Simulation summary

tetragonal V<sub>3</sub>Pt [P4/mmm] / r2SCAN meta-GGA / volume of the conventional unit cell 55.40 Å³ / number of formula units Z 1
cubic KTl<sub>2</sub>AlF<sub>6</sub> [Fm-3m] / r2SCAN meta-GGA / conventional cell volume 648.6 Å³ / number of formula units Z 4
orthorhombic alpha-copper thiocyanate / DFT-LDA / volume of the conventional unit cell 481.0 Å³ / number of atoms in the cell 32 / volume per atom 15.03 Å³
triclinic CsSnSe<sub>3</sub> [P-1] / r2SCAN meta-GGA / cell volume V (Z = 2) 364.0 Å³
monoclinic ScWAs<sub>3</sub> [C2/m] / r2SCAN+rVV10 / unit-cell volume (20 atoms) 403.6 Å³
trigonal Cd<sub>3</sub>Mg<sub>3</sub>S<sub>4</sub>Te<sub>2</sub> [P3m1] / PET-OMat-S (machine-learned potential) / cell volume V 336.2 Å³ / number of formula units Z 1 / volume per atom 28.02 Å³
tetragonal BaZrO<sub>3</sub> (BZO) [I4/mcm] / SevenNet-l3i5 (machine-learned potential) / unit cell volume 307.9 Å³ / number of formula units Z 4 / volume per atom 15.40 Å³
monoclinic CuP<sub>3</sub>O<sub>8</sub> [C2/m] / N12 / unit cell volume 316.1 Å³ / number of formula units Z 2